DFT results

cadmium indium bismuth oxide CdIn35Bi35O in Pm, (001) surface | the study of a molecule's splitting in DFT (r²SCAN, on a path from the gas that only a learned potential relaxed) (remark: on the second side of (001)) | ΔE‡_diss from H2O(g) (r²SCAN) 0.00 eV